Simulation summary

Within r2SCAN, NbCoIrZn in F-43m is found to have a N(E_F) of 0.33 per eV per atom.
Within HSE06, N2H8VOF4 in Pna21 is found to have a theoretical min. direct gap of 4.10 eV.